PBEsol gives KSr4 (R-3m) a wavenumber of the lowest-lying optical phonon at the Brillouin zone centre (negative if imaginary) of 61.20 cm-1. HSE06 gives a vacancy on the dysprosium sublattice (V_Dy) in BaDy2O5Pd (#127) (remark: further charges may be stable; 4f levels left out) a (3-/-) level relative to the valence band maximum of 0.68 eV and a (3-/-) level's depth below the conduction band minimum of 3.21 eV. r²SCAN gives InO4Ta (#109) a density-of-states mass of conduction electrons of 0.83 m0, a conduction-band effective DOS at 300 K of 1.9e+19 per cm³, an energy separation between the two lowest conduction bands of 0.62 eV, a valence-band hole effective mass of 2.2 m0, a m*_DOS,h of 2.1 m0 and a N_V (300 K) of 7.9e+19 per cm³. HSE06 + spin-orbit coupling predicts that the InxAl1−xP (x = 0.375)/Ge heterojunction, pseudomorphic on MgS(110) has a band offset VBM(In0.375Al0.625P) − VBM(Ge) of -1.394 eV, a calculated E_g(In0.375Al0.625P) of 2.195 eV and a calculated E_g(Ge) of 0.713 eV. HSE06 gives Ca3NP2Y (#71) (+1.5% strain applied along the [001] axis) a calculated energy gap of 1.4 eV. r²SCAN predicts that HfSe4Ti2 (#12) has a C11 of 120 GPa, a C12 of 42.6 GPa, a C13 of 40.4 GPa, a C22 of 103 GPa, a C23 of 40.6 GPa and a C33 of 136 GPa. r²SCAN gives SiZr5 (#155) an electronic density of states near the Fermi level (within about 0.2 eV) of 0.830 states/eV per atom. r²SCAN predicts that Pd2RhSc (#123) has an interband ε_2 at 0.5 eV of 41, an interband ε_2 at 0.75 eV of 42, an interband ε_2 at 1 eV of 33, an interband ε_2 at 1.25 eV of 28, an interband ε_2 at 1.5 eV of 22 and an interband ε_2 at 2 eV of 15.